First-principles data

| Crystal | Symmetry | System | Functional | Remark | E<sub>f</sub> [eV/atom] |
|---|---|---|---|---|---|
| GaInSTe | P3m1 | - | PET-OMAD-S (machine-learned potential) | doubtful: it includes the strain energy of another functional's geometry | -0.37 |
| C<sub>12</sub>H<sub>25</sub>NO<sub>13</sub> | P1 | - | r2SCAN+rVV10 | - | -0.62 |
| Al<sub>6</sub>Mn<sub>4</sub>CaSi<sub>2</sub> | Immm | - | DFT-r2SCAN | - | -0.29 |
| FeSm₂N₃ | Immm, No. 71 | - | DFT-r2SCAN | - | -1.30 |
| CaKRb<sub>2</sub>F<sub>5</sub> | P4/mmm | - | DFT-r2SCAN | - | -3.32 |
| Cs2SnTeS2 | C2/m | - | r2SCAN+rVV10 | - | -1.07 |
| WMoB<sub>4</sub> | R-3m | R-3m site ordering, fraction of unlike pairs = 14% | vdW-DF-C09 | doubtful: it includes the strain energy of another functional's geometry | -0.46 |
| HfTlRbS<sub>3</sub> | P2<sub>1</sub>/m | - | r2SCAN+rVV10 | - | -1.45 |
| CdCu<sub>2</sub>Br<sub>4</sub> | I-42m | - | r2SCAN+rVV10 | - | -0.59 |
| CaSr<sub>2</sub>I<sub>6</sub> | P4<sub>2</sub>/mnm | - | DFT-HSE06 | - | -1.84 |
| Hf<sub>2</sub>PS<sub>2</sub> | P-3m1 | - | r2SCAN+rVV10 | - | -1.62 |
| Ga<sub>6</sub>TeSe<sub>2</sub>S<sub>3</sub> | P3m1 | - | DFT (LDA) | doubtful: it includes the strain energy of another functional's geometry | -0.56 |
| Zn<sub>3</sub>Cu<sub>8</sub>Si | P1 | - | DFT-r2SCAN | - | -0.07 |
| Au<sub>12</sub>Pd<sub>3</sub>Mn | P4/mmm | - | DFT-r2SCAN | - | -0.12 |
| CaAs<sub>2</sub>P | P-1 | - | DFT-r2SCAN | - | -0.70 |
| Zr4MoN4 | I4/m | - | DFT-r2SCAN | - | -1.63 |